* Bi₂InCdRb (I4̄m2, tetragonal): r²SCAN+rVV10 nearest-neighbour Cd–Bi distance 3.02 angstrom, nearest-neighbour In–Bi distance 3.02 angstrom, nearest-neighbour Rb–Bi distance 3.87 angstrom
* TcCrO₄Cl (P1̄, triclinic): r²SCAN+U nearest-neighbour Tc–O distance 1.75 angstrom, nearest-neighbour Cr–O distance 1.94 angstrom, nearest-neighbour Cr–Cl distance 2.35 angstrom
* Mg5Au6Sn (Cmmm): r2SCAN nearest-neighbour Mg–Au distance 2.77 angstrom, nearest-neighbour Au–Sn distance 2.93 angstrom
* RuAcLa₃ (C2/m, monoclinic): r2SCAN nearest-neighbour La–Ru distance 2.61 angstrom, nearest-neighbour Ac–Ru distance 2.95 angstrom
* V₂O₅H₂ (C2/m, monoclinic): r²SCAN+U+rVV10 nearest-neighbour O–H distance 1.00 angstrom, nearest-neighbour V–O distance 1.78 angstrom
* PuCeK₂O₄ (P2/m, monoclinic): r²SCAN+U nearest-neighbour Pu–O distance 2.40 angstrom, nearest-neighbour Ce–O distance 2.42 angstrom, nearest-neighbour K–O distance 2.83 angstrom
* Rb3TaBr2F6 (C2/m): r2SCAN nearest-neighbour Ta–F distance 1.90 angstrom, nearest-neighbour Rb–F distance 2.94 angstrom, nearest-neighbour Rb–Br distance 3.28 angstrom
* IrRu₃Sc₄ (I4/mmm, tetragonal): r2SCAN nearest-neighbour Sc–Ru distance 2.76 angstrom, nearest-neighbour Sc–Ir distance 2.78 angstrom
* PdNiV (Pmmm, orthorhombic): r2SCAN shortest Ni–Ni bond length 2.45 angstrom, nearest-neighbour V–Ni distance 2.55 angstrom, nearest-neighbour V–Pd distance 2.61 angstrom
* Pd₂YSi₂ (I4/mmm, tetragonal): r2SCAN shortest Si–Si bond length 2.33 angstrom, nearest-neighbour Pd–Si distance 2.45 angstrom, nearest-neighbour Y–Si distance 3.15 angstrom
* TmRbBr₄ (C2/c, monoclinic): r²SCAN+rVV10 nearest-neighbour Tm–Br distance 2.67 angstrom, nearest-neighbour Rb–Br distance 3.35 angstrom
* Au₂CaSi (Cmcm, orthorhombic): r2SCAN nearest-neighbour Au–Si distance 2.38 angstrom, nearest-neighbour Ca–Au distance 3.21 angstrom
* Pd₂CoS₄ (Imma, orthorhombic): r2SCAN nearest-neighbour Co–S distance 2.25 angstrom, nearest-neighbour Pd–S distance 2.32 angstrom
* SnZn₁₂Au₆ (R3̄m, rhombohedral): r2SCAN shortest Zn–Zn bond length 2.59 angstrom, nearest-neighbour Au–Zn distance 2.62 angstrom, nearest-neighbour Zn–Sn distance 2.94 angstrom
* Al₃CuSc₄ (P4/mmm, tetragonal): r2SCAN nearest-neighbour Sc–Cu distance 2.79 angstrom, nearest-neighbour Sc–Al distance 2.95 angstrom
* Ti₄C₃ (R3̄m, rhombohedral): r2SCAN nearest-neighbour Ti–C distance 2.07 angstrom
* ScNi7 (Fm-3m): r2SCAN shortest Ni–Ni bond length 2.53 angstrom, nearest-neighbour Sc–Ni distance 2.53 angstrom
* Cu₂Ni₅SiB₂ (P4/mbm, tetragonal): r2SCAN nearest-neighbour Ni–B distance 2.00 angstrom, nearest-neighbour Ni–Si distance 2.34 angstrom, nearest-neighbour Cu–B distance 2.35 angstrom
* Zn₂NiMn (Fm3̄m, cubic): r2SCAN nearest-neighbour Mn–Zn distance 2.54 angstrom, nearest-neighbour Ni–Zn distance 2.54 angstrom
* Y2CoTiO6 (P21/c): r²SCAN+U nearest-neighbour Ti–O distance 1.95 angstrom, nearest-neighbour Co–O distance 2.09 angstrom, nearest-neighbour Y–O distance 2.23 angstrom
* Bi2MgTiO6 (P4mm): r2SCAN nearest-neighbour Ti–O distance 1.77 angstrom, nearest-neighbour Mg–O distance 1.94 angstrom, nearest-neighbour Bi–O distance 2.31 angstrom
* Ag₂TlNaCl₆ (R3, rhombohedral): r²SCAN+rVV10 nearest-neighbour Tl–Cl distance 2.60 angstrom, nearest-neighbour Ag–Cl distance 2.63 angstrom, nearest-neighbour Na–Cl distance 2.71 angstrom
* ScMn5Pt6 (Cmmm): r2SCAN nearest-neighbour Mn–Pt distance 2.69 angstrom, nearest-neighbour Sc–Pt distance 2.74 angstrom
* C₃₀H₃₂N₆NiO₄P₂S₄ (P1̄, triclinic): r²SCAN+rVV10 nearest-neighbour P–S distance 2.00 angstrom, nearest-neighbour N–Ni distance 2.13 angstrom